Simulation summary

Crystal	Space group	Functional	Result
orthorhombic AlGa2Mn3	Cmmm, orthorhombic	DFT-r2SCAN	elastic constant (C44) 96.9 GPa; elastic constant (C55) 97.0 GPa; elastic constant (C66) 79.0 GPa
monoclinic CCoMoSi2Y2	Cm, monoclinic	DFT-r2SCAN	elastic constant (C11) 237 GPa; elastic constant (C12) 83.5 GPa; elastic constant (C13) 70.9 GPa; elastic constant (C22) 170 GPa; elastic constant (C23) 118 GPa; elastic constant (C33) 195 GPa
orthorhombic CuFeSn4Sr2	Amm2, orthorhombic	DFT-r2SCAN	elastic constant (C11) 97.8 GPa; elastic constant (C12) 29.5 GPa; elastic constant (C13) 45.6 GPa; elastic constant (C22) 69.4 GPa; elastic constant (C23) 35.8 GPa; elastic constant (C33) 99.2 GPa
monoclinic ordered Ba0.5Sr0.5Sb2	Pm, monoclinic	r2SCAN+rVV10	elastic constant (C46) 3.3 GPa
CaLaAg4Si4	P4/mmm	DFT-r2SCAN	elastic constant (C11) 155 GPa; elastic constant (C12) 46.4 GPa; elastic constant (C13) 65.6 GPa; elastic constant (C33) 156 GPa; elastic constant (C44) 61.0 GPa; elastic constant (C66) 43.8 GPa
trigonal ordered W0.5Mo0.5Te0.5S1.5	P3m1, trigonal	r2SCAN+rVV10	elastic constant (C11) 211 GPa; elastic constant (C12) 58.6 GPa; elastic constant (C13) 10.9 GPa; elastic constant (C33) 50.7 GPa; elastic constant (C44) 15.8 GPa; elastic constant (C14) -0.1 GPa
rhombohedral Pd	R-3m, rhombohedral	DFT-r2SCAN	elastic constant (C11) 281 GPa; elastic constant (C12) 146 GPa; elastic constant (C13) 129 GPa; elastic constant (C33) 282 GPa; elastic constant (C44) 38.1 GPa; elastic constant (C14) 4.0 GPa
Mg4TiTa3N8	R-3m	DFT-r2SCAN	elastic constant (C11) 504 GPa; elastic constant (C12) 114 GPa; elastic constant (C13) 95.4 GPa; elastic constant (C33) 448 GPa; elastic constant (C44) 134 GPa; elastic constant (C14) 3.8 GPa
tetragonal GaMgPt2	P4/mmm, tetragonal	DFT-r2SCAN	elastic constant (C11) 255 GPa; elastic constant (C12) 145 GPa; elastic constant (C13) 126 GPa; elastic constant (C33) 240 GPa; elastic constant (C44) 71.1 GPa; elastic constant (C66) 128 GPa
kawazulite (Bi2SeTe2)	-	r2SCAN+rVV10	elastic constant (C11) 75.6 GPa; elastic constant (C12) 19.5 GPa; elastic constant (C13) 17.6 GPa; elastic constant (C33) 31.9 GPa; elastic constant (C44) 16.5 GPa; elastic constant (C14) -8.7 GPa
rhombohedral BiF6Mo	R-3, rhombohedral	r2SCAN+U	elastic constant (C11) 25.4 GPa; elastic constant (C12) 0.7 GPa; elastic constant (C13) 18.5 GPa; elastic constant (C33) 50.4 GPa; elastic constant (C44) 29.1 GPa; elastic constant (C14) -12.5 GPa
tetragonal As2InPt7	I4/mmm, tetragonal	DFT-r2SCAN	elastic constant (C11) 263 GPa; elastic constant (C12) 189 GPa; elastic constant (C13) 164 GPa; elastic constant (C33) 235 GPa; elastic constant (C44) 57.6 GPa; elastic constant (C66) 117 GPa
tetragonal Pt4Sc5Zr	P4/mmm, tetragonal	DFT-r2SCAN	elastic constant (C11) 180 GPa; elastic constant (C12) 100 GPa; elastic constant (C13) 94.2 GPa; elastic constant (C33) 145 GPa; elastic constant (C44) 55.5 GPa; elastic constant (C66) 47.1 GPa
monoclinic NO2SrTa	Cc, monoclinic	DFT-r2SCAN	elastic constant (C44) 63.9 GPa; elastic constant (C55) 107 GPa; elastic constant (C66) 74.8 GPa; elastic constant (C15) 18.0 GPa; elastic constant (C25) 24.8 GPa; elastic constant (C35) 22.5 GPa
Ca3SbO6	R-3	DFT-r2SCAN	elastic constant (C11) 173 GPa; elastic constant (C12) 75.6 GPa; elastic constant (C13) 81.1 GPa; elastic constant (C33) 139 GPa; elastic constant (C44) 33.3 GPa; elastic constant (C14) 2.2 GPa
rhombohedral GaNaO2	R-3m, rhombohedral	DFT-r2SCAN	elastic constant (C11) 298 GPa; elastic constant (C12) 109 GPa; elastic constant (C13) 53.3 GPa; elastic constant (C33) 230 GPa; elastic constant (C44) 67.0 GPa; elastic constant (C14) -1.7 GPa
orthorhombic GaPt2Y2	Immm, orthorhombic	DFT-r2SCAN	elastic constant (C11) 198 GPa; elastic constant (C12) 91.0 GPa; elastic constant (C13) 97.9 GPa; elastic constant (C22) 230 GPa; elastic constant (C23) 69.7 GPa; elastic constant (C33) 168 GPa
cubic Al2COSc6	Fm-3m, cubic	DFT-r2SCAN	elastic constant (C11) 222 GPa; elastic constant (C12) 49.3 GPa; elastic constant (C44) 85.6 GPa
orthorhombic N2NiTi4	Cmcm, orthorhombic	DFT-r2SCAN	elastic constant (C44) 116 GPa; elastic constant (C55) 138 GPa; elastic constant (C66) 151 GPa
tetragonal Au2RhZn4	I4/mmm, tetragonal	DFT-r2SCAN	elastic constant (C11) 181 GPa; elastic constant (C12) 67.6 GPa; elastic constant (C13) 110 GPa; elastic constant (C33) 141 GPa; elastic constant (C44) 36.6 GPa; elastic constant (C66) 4.5 GPa
Ti2SbS6	C2/m	r2SCAN+rVV10	elastic constant (C44) 32.0 GPa; elastic constant (C55) 36.6 GPa; elastic constant (C66) 28.7 GPa; elastic constant (C15) 20.0 GPa; elastic constant (C25) 12.9 GPa; elastic constant (C35) 30.7 GPa
triclinic C14H20CuN4O12Zn	P-1, triclinic	r2SCAN+rVV10	elastic constant (C11) 25.9 GPa; elastic constant (C12) 20.8 GPa; elastic constant (C13) 21.1 GPa; elastic constant (C22) 68.4 GPa; elastic constant (C23) 11.4 GPa; elastic constant (C33) 45.6 GPa
tetragonal Au2LaZn2	I4/mmm, tetragonal	DFT-r2SCAN	elastic constant (C11) 106 GPa; elastic constant (C12) 82.7 GPa; elastic constant (C13) 86.1 GPa; elastic constant (C33) 120 GPa; elastic constant (C44) 29.0 GPa; elastic constant (C66) 11.1 GPa
tetragonal Ba2P3Pd7Zn	I-4m2, tetragonal	DFT-r2SCAN	elastic constant (C11) 148 GPa; elastic constant (C12) 51.0 GPa; elastic constant (C13) 94.2 GPa; elastic constant (C33) 133 GPa; elastic constant (C44) 48.3 GPa; elastic constant (C66) 22.9 GPa